Calculated properties

MgCd₂ZnTe₄ [I-4] was studied in r²SCAN and r²SCAN+rVV10, where its ordinary refractive index equals 2.610 and its refractive index n_c (E ∥ c) equals 2.595. Within r²SCAN, ZnGaAsS [R3m] is found to have an ordinary refractive index of 2.862 and a refractive index n_c (E ∥ c) of 2.737. Within r²SCAN, ZrTa(PO4)3 [R3c] is found to have an ordinary refractive index of 1.735 and a refractive index n_c (E ∥ c) of 1.703. Within r²SCAN, BiTa7O19 [P6322] is found to have an ordinary refractive index of 2.320 and a refractive index n_c (E ∥ c) of 2.366. Within r²SCAN, Zr₃Ni₄Bi₄ [I-42m] is found to have an ordinary refractive index of 4.529 and a refractive index n_c (E ∥ c) of 4.470. LiCdPO4 [Pna21] was studied in r²SCAN, where its refractive index n_a (E ∥ a) equals 1.714, its refractive index for light polarized along the b axis equals 1.680 and its refractive index n_c (E ∥ c) equals 1.706. CdAl4As4Se [R3m] was studied in r²SCAN, where its ordinary refractive index equals 2.800 and its refractive index n_c (E ∥ c) equals 2.850. C₂H₉Ag₂N₂S₃Sb [Pc] was studied in r²SCAN, where its refractive index for light polarized along the b axis equals 1.976, its refractive index n for polarisation along θ = 50° from z, φ = 180° from x equals 2.249 and its refractive index n for polarisation along θ = 40° from z, φ = 0° from x equals 2.325. SnP₂Se₃S₃ [R3] was studied in r²SCAN, where its ordinary refractive index equals 2.915 and its refractive index n_c (E ∥ c) equals 2.286. boron oxyfluoride (BOF) [Cm] was studied in r²SCAN and r²SCAN+rVV10, where its refractive index n for polarisation along θ = 56° from z, φ = 180° from x equals 1.354, its refractive index n for polarisation along θ = 34° from z, φ = 0° from x equals 1.429 and its refractive index for light polarized along the b axis equals 1.558. Within r²SCAN and r²SCAN+rVV10, CdBe₄Te₅ [I-4m2] is found to have an ordinary refractive index of 2.651 and a refractive index n_c (E ∥ c) of 2.694. Within r²SCAN and r²SCAN+rVV10, CuGaGeTe₄ [I-4] is found to have an ordinary refractive index of 3.614 and a refractive index n_c (E ∥ c) of 3.585. BaAl2O(BO3)2 [R32] was studied in r²SCAN, where its ordinary refractive index equals 1.576 and its refractive index n_c (E ∥ c) equals 1.499. Sr4SbAsO [I4mm] was studied in r²SCAN and r²SCAN+rVV10, where its ordinary refractive index equals 2.647 and its refractive index n_c (E ∥ c) equals 2.582. NaSnN [P6₃mc] was studied in r²SCAN and r²SCAN+rVV10, where its ordinary refractive index equals 2.893 and its refractive index n_c (E ∥ c) equals 2.306. HoAgTe₂ [P-42₁m] was studied in r²SCAN and r²SCAN+rVV10, where its ordinary refractive index equals 3.193 and its refractive index n_c (E ∥ c) equals 3.059.